DFT results

* TaB (Cmcm): BEEF-vdW density of electronic states g(E) within roughly 0.2 eV on either side of the Fermi level 0.217 states/eV per atom, average band velocity magnitude at E<sub>F</sub> 6.385 10⁵ m/s, orientationally averaged unscreened plasma frequency 4.998 eV, direction-averaged ρλ 14.31 10⁻¹⁶ Ω m²
* CaGeF<sub>6</sub> (R-3), 300 K: r2SCAN frequency at which the normalised accumulated lattice thermal conductivity reaches 50% 40 cm⁻¹, frequency at which the normalised accumulated lattice thermal conductivity reaches 90% 334 cm⁻¹
* In<sub>4</sub>Ga<sub>4</sub>Sn (I4/mmm): r2SCAN interband imaginary permittivity ε″ at 0.5 eV 116, interband imaginary permittivity ε″ at 0.75 eV 49, interband imaginary permittivity ε″ at 1 eV 45, interband imaginary permittivity ε″ at 1.25 eV 50, interband imaginary permittivity ε″ at 1.5 eV 41, interband imaginary permittivity ε″ at 2 eV 17
* barium diazide (P2<sub>1</sub>/m): r2SCAN frequency-pressure slope of the highest phonon mode 6.2 cm-1/GPa, Grüneisen parameter of the highest-frequency mode 0.11, minimum of −∂ln ω<sub>i</sub>/∂ln V over modes with ω<sub>i</sub> ≥ 50 cm-1 -0.5, bulk modulus of elasticity 39 GPa [measured: bulk modulus = 42 GPa]